First-principles data

EAM (force field) run on W7Ta [Pm-3] finished: lowest optical phonon frequency at Γ (imaginary shown as negative) = 107.2 cm^-1
PBEsol run on BV2 [No. 164] finished: lowest optical phonon frequency at Γ (imaginary shown as negative) = 244.1 cm^-1